Computed values

Compound, Symmetry, Functional, Result
Sr₂SnBiP, No. 11, r2SCAN+rVV10, formation energy relative to the convex hull 54 meV atom⁻¹; cohesive energy 3.58 eV atom⁻¹; density 5.23 g/cm3; spin-orbit-corrected formation energy per atom -0.884 eV atom⁻¹
TlNiIrCl₆, No. 149, r2SCAN+U+rVV10, formation energy relative to the convex hull 38 meV atom⁻¹; density 4.77 g/cm3; spin-orbit-corrected formation energy per atom -0.867 eV atom⁻¹
MgPu₂O₈, No. 12, r2SCAN, formation energy relative to the convex hull 129 meV atom⁻¹; cohesive energy 5.18 eV atom⁻¹; density 7.52 g/cm3; spin-orbit-corrected formation energy per atom -2.448 eV atom⁻¹
Fr₂Cd₂Te₃, No. 12, r2SCAN+rVV10, formation energy relative to the convex hull 56 meV atom⁻¹; density 5.96 g/cm3; spin-orbit-corrected formation energy per atom -0.859 eV atom⁻¹
Ba2CaFeV2F14, C2/c, r2SCAN+U, formation energy relative to the convex hull 0.0 meV atom⁻¹; density 4.46 g/cm3
Ba₄SiI₄, No. 12, r2SCAN+rVV10, formation energy relative to the convex hull 18 meV atom⁻¹; cohesive energy 3.75 eV atom⁻¹; density 4.29 g/cm3; spin-orbit-corrected formation energy per atom -1.566 eV atom⁻¹
SrCrSn(PO₄)₃, No. 148, r2SCAN+U, formation energy relative to the convex hull 3 meV atom⁻¹; density 3.91 g/cm3; spin-orbit-corrected formation energy per atom -2.605 eV atom⁻¹
KCeCl5, C2/c, r2SCAN+rVV10, formation energy relative to the convex hull 53 meV atom⁻¹; cohesive energy 3.96 eV atom⁻¹; density 2.78 g/cm3
SrCrPa₂O₈, No. 65, r2SCAN, formation energy relative to the convex hull 240 meV atom⁻¹; cohesive energy 6.60 eV atom⁻¹; density 7.10 g/cm3; spin-orbit-corrected formation energy per atom -3.225 eV atom⁻¹
Na₂PbPuI₈, No. 10, r2SCAN+U, formation energy relative to the convex hull 73 meV atom⁻¹; density 4.87 g/cm3
NaLi3Th2Se6, C2/m, r2SCAN, formation energy relative to the convex hull 43 meV atom⁻¹; cohesive energy 4.44 eV atom⁻¹; density 5.46 g/cm3; spin-orbit-corrected formation energy per atom -1.699 eV atom⁻¹
NaSr3NbO6, R-3c, r2SCAN, formation energy relative to the convex hull 0.0 meV atom⁻¹; cohesive energy 5.70 eV atom⁻¹; density 4.93 g/cm3